First-principles data

RhTaTe<sub>2</sub> (Pmna, orthorhombic)
functional: rev-vdW-DF2
volume of the conventional unit cell: 379.8 Å³
number of formula units Z: 4

Cu3Au-type Pt<sub>3</sub>Ti
functional: DFT (r2SCAN)
volume of the conventional unit cell: 60.27 Å³
number of formula units Z: 1

zincblende SnGe
functional: DFT (PBEsol)
volume of the conventional unit cell: 230.4 Å³
number of atoms in the cell: 8

YGa2Si2 (P-3m1)
functional: PET-OMat-S (machine-learned potential)
volume of the conventional unit cell: 102.4 Å³
number of formula units Z: 1

Cu<sub>15</sub>O<sub>20</sub>As<sub>2</sub> (P-1, triclinic)
functional: HSEsol
volume of the conventional unit cell (37 atoms): 388.5 Å³
volume per atom: 10.50 Å³

Sn<sub>2</sub>Zn<sub>2</sub>Ag<sub>4</sub>SOTe<sub>6</sub> (Cm, monoclinic)
functional: MACE-MPA-0 (machine-learned potential)
volume of the conventional unit cell (32 atoms): 924.4 Å³
volume per atom: 28.89 Å³

Sc<sub>5</sub>GeS<sub>4</sub> (I4/m, tetragonal)
functional: DFT (r2SCAN)
volume of the conventional unit cell: 367.4 Å³
number of formula units Z: 2

NiMg<sub>2</sub>S<sub>4</sub> (Imma, orthorhombic)
functional: DFT-LDA
volume of the conventional unit cell: 510.4 Å³
number of formula units Z: 4
volume per atom: 18.23 Å³

BaCs<sub>2</sub>AsI (P4/nmm, tetragonal)
functional: DFT (PBE)
volume of the conventional unit cell: 534.2 Å³
number of formula units Z: 2
volume per atom: 53.42 Å³

Cu<sub>4</sub>CsS<sub>3</sub> (P4/mmm, tetragonal)
functional: DFT (r2SCAN)
volume of the conventional unit cell: 151.0 Å³
number of formula units Z: 1

CuAgZr<sub>4</sub> (P4/mmm, tetragonal)
functional: DFT (PBEsol)
volume of the conventional unit cell (Z = 1): 117.8 Å³
volume per atom: 19.63 Å³

TiCu2Al (Fm-3m)
functional: EAM (force field)
volume of the conventional unit cell: 232.1 Å³
number of atoms in the cell: 16

AgAu7CuSn2 (Cm)
functional: DFT (r2SCAN)
volume of the conventional unit cell (22 atoms): 412.3 Å³
volume per atom: 18.74 Å³

A15 NiV<sub>3</sub>
functional: hybrid DFT (HSE06)
volume of the conventional unit cell (Z = 2): 98.17 Å³

Al<sub>2</sub>AgCl<sub>7</sub> (Cc, monoclinic)
functional: r²SCAN+rVV10
volume of the conventional unit cell: 1027 Å³
number of atoms in the cell: 40

GaMg<sub>11</sub>Se<sub>8</sub>S<sub>4</sub> (P1, triclinic)
functional: HSEsol
volume of the conventional unit cell (48 atoms): 1182 Å³

CuCo (Pm-3m, cubic)
functional: PET-OMat-S (machine-learned potential)
volume of the conventional unit cell: 22.66 Å³
number of atoms in the cell: 2

AlKRb<sub>2</sub>F<sub>6</sub> (Fm-3m, cubic)
functional: DFT (r2SCAN)
volume of the conventional unit cell (Z = 4): 648.4 Å³

MnFePt2 (I4/mmm)
functional: r²SCAN+rVV10
volume of the conventional unit cell (8 atoms): 113.0 Å³

cobalt monotelluride (P4/nmm, tetragonal)
functional: r²SCAN+rVV10
volume of the conventional unit cell: 88.48 Å³
number of formula units Z: 2
volume per atom: 22.12 Å³

CsAgLaBr5 (C2/c)
functional: r²SCAN+rVV10
volume of the conventional unit cell: 1226 Å³
number of atoms in the cell: 32
volume per atom: 38.32 Å³

NbCu<sub>3</sub>S<sub>3</sub>Se (R3m, rhombohedral)
functional: DFT (r2SCAN)
volume of the conventional unit cell (hexagonal axes): 506.7 Å³
number of formula units Z: 3

SnIn<sub>3</sub> (P6<sub>3</sub>/mmc, hexagonal)
functional: SCAN+rVV10
volume of the conventional unit cell (Z = 2): 208.9 Å³

Li3Bi2PS6 (P-3m1)
functional: SevenNet-l3i5 (machine-learned potential)
volume of the conventional unit cell (12 atoms): 239.3 Å³

Sn<sub>2</sub>MgLi<sub>4</sub>S<sub>7</sub> (Cc, monoclinic)
functional: DFT (r2SCAN)
volume of the conventional unit cell: 1248 Å³
number of formula units Z: 4

TcKRb<sub>2</sub>O<sub>4</sub> (I-4, tetragonal)
functional: DFT (r2SCAN)
volume of the conventional unit cell: 321.3 Å³
number of formula units Z: 2

LaAgOS (P4/nmm, tetragonal)
functional: DFT (PBE)
volume of the conventional unit cell: 152.2 Å³
number of formula units Z: 2

Pt<sub>2</sub>Ba<sub>2</sub>SiP (P2<sub>1</sub>, monoclinic)
functional: DFT (r2SCAN)
volume of the conventional unit cell (Z = 2): 289.7 Å³

Ga2AsBi (P-4m2)
functional: DFT (r2SCAN)
volume of the conventional unit cell (Z = 1): 108.5 Å³

AlInAsSb (Pmm2, orthorhombic)
functional: DFT (PBE)
volume of the conventional unit cell: 119.4 Å³
number of formula units Z: 1
volume per atom: 29.86 Å³

TiMnLaSi<sub>2</sub> (I-4m2, tetragonal)
functional: DFT (PBEsol)
volume of the conventional unit cell (10 atoms): 178.6 Å³

Ga<sub>2</sub>SrAs<sub>2</sub> (P2<sub>1</sub>/c, monoclinic)
functional: DFT (PBEsol)
volume of the conventional unit cell: 471.7 Å³
number of formula units Z: 4